DFT results

compound & symmetry & functional & computed band gap [eV] \\
\hline
MgTa2O3N2 & C2/m & HSE06 & 2.8 \\
tetragonal lithium rhodium hydride (Li4RhH4) & I4/m, tetragonal & PBEsol & 0.0 \\
K2PbCl6 & P-31m & r²SCAN+rVV10 & 2.1 \\
tetragonal lead(II) tellurite (PbTeO3) & P41, tetragonal & HSE06 & 3.8 \\